Calculated properties

rocksalt silver bromide
functional: PBE+D3
cell volume V: 188.3 Å³
number of formula units Z: 4

nickel carbonate (NiCO$_{3}$) (R$\bar{3}$c, no. 167)
functional: DFT (PBEsol)
remark: not the ground state
conventional cell volume (hexagonal axes, Z = 6): 262.3 Å³

ZrCrGe (I4/mmm, no. 139)
functional: HISS
unit-cell volume (12 atoms): 191.8 Å³

aluminum tribromide (AlBr$_{3}$) (C2/m, no. 12)
functional: rev-vdW-DF2
unit cell volume (16 atoms): 432.4 Å³

sodium perrhenate (NaReO$_{4}$) (I4$_{1}$/a, no. 88)
functional: MACE-MPA-0 (machine-learned potential)
unit cell volume: 368.2 Å³
number of atoms in the cell: 24

Mg2Zn3SeS4 (I-4m2)
functional: r2SCAN meta-GGA
cell volume V: 428.0 Å³
number of formula units Z: 2

delafossite CoPdO2 (R-3m)
functional: vdW-DF2
cell volume (hexagonal axes): 136.7 Å³
number of atoms in the cell: 12
volume per atom: 11.39 Å³

InAl$_{4}$As$_{4}$Sb (I$\bar{4}$m2, no. 119)
functional: LAK
cell volume V: 522.1 Å³
number of atoms in the cell: 20
volume per atom: 26.10 Å³